CsTaO2(OH)2 (P31m) was studied in r²SCAN, where its total spin moment equals 0.00 μB per formula unit.
Rb3Au2Br (Cmmm) was studied in r²SCAN, where its total spin moment equals 0.00 μB per formula unit.
Within r2SCAN+rVV10, Mg2SnSiP4 (Pc) is found to have a total spin moment of 0.00 μB per formula unit.
HfTi2Mo3C6 (P63/mcm) was studied in r²SCAN, where its total spin moment equals 0.00 μB per formula unit.
Within r²SCAN, La2MoO6 (I-42m) is found to have a total spin moment of 0.00 μB per formula unit.
Within r²SCAN, Cs2Au4Sn (F-43m) is found to have a total spin moment of 0.00 μB per formula unit.
Within r²SCAN, KYHf2Te2O12 (P-3) is found to have a total spin moment of 0.00 μB per formula unit.
CuAu3Ga4Al4 (P-43m) was studied in r²SCAN, where its total spin moment equals 0.00 μB per formula unit.